Simulation summary

Crystal & Space group & System & Theory & Remark & Result \\
\hline
FePdTeO6 & P42nm & - & r2SCAN+U & - & m(Fe) 3.95 μ_B; m(Pd) -0.51 μ_B \\
Sr3FeN3 & P63/m & at 600 K & r²SCAN & metallic, and in good metals electrons carry most of the heat; the lattice part leaves out scattering by electrons, so may be too high & a-axis lattice thermal conductivity 1.9 W/m·K; lattice thermal conductivity κ$_l$ in the b direction 1.9 W/m·K; κ$_{ph}$ ∥ c 3.1 W/m·K \\
Ag2Au3 & P4/m & - & r²SCAN & - & mass density 15.39 g cm⁻³; energy relative to competing phases -1 meV per atom; cohesive energy (E$_{coh}$) 3.25 eV per atom; density of states at the Fermi level 0.25 per eV per atom \\
La$_5$Ru$_3$Al$_2$ intermetallic & I2$_1$3, #199 & - & r²SCAN & - & avg. Bader charge (La) 1.08 e; avg. Bader charge (Ru) -2.26 e; avg. Bader charge (Al) 0.69 e \\
Y$_2$Ti$_2$O$_5$S$_2$ & I4/mmm, #139 & at 600 K & r²SCAN & - & median heat-carrier MFP 10 nm; median group velocity v$_g$ of the heat carriers 3.5 km s⁻¹; κ-weighted median phonon relaxation time 2.9 ps \\
Ag$_3$PdBr$_6$Cl$_2$ & C2/m, #12 & - & r2SCAN+rVV10 & - & optical dielectric constant (real part, 633 nm) 0.64; optical dielectric constant (imaginary part, 633 nm) 4.9 \\
Y2Sc3 & I4/mmm & - & r²SCAN & - & logarithmic volume derivative of the magnetic moment 0.61; bulk modulus −V(∂P/∂V) 45.5 GPa \\
CsAuSe$_2$O$_8$ & P$\bar{1}$, #2 & - & r2SCAN+D3(BJ)-ATM & doubtful: it includes the strain energy of another functional's geometry & formation energy per atom -0.80 eV per atom \\
V$_2$ReO$_7$ (vanadium rhenium oxide) & Pa$\bar{3}$, #205 & - & HSE06 & - & net magnetic moment μ 0.00 Bohr magnetons per atom \\
InZrTaO6 & P-31c & - & r²SCAN & - & electric field gradient (EFG) V$_{zz}$ at indium nuclei 1.60 ×10²¹ V/m²; In quadrupolar asymmetry parameter η$_Q$ 0.00; unsigned quadrupole coupling constant (QCC) of In 29.9 MHz; highest In NQR frequency 4.98 MHz; electric field gradient (EFG) V$_{zz}$ at zirconium nuclei 7.69 ×10²¹ V/m²; Zr quadrupolar asymmetry parameter η$_Q$ 0.00 \\
Ta$_3$W$_2$Mo intermetallic & P2/m, #10 & - & HSE06 & - & calculated E$_g$ 0.00 eV \\
ThRu3Si2 & P6/mmm & - & r²SCAN & - & DOS at E$_F$ with SOC 0.52 per eV per atom \\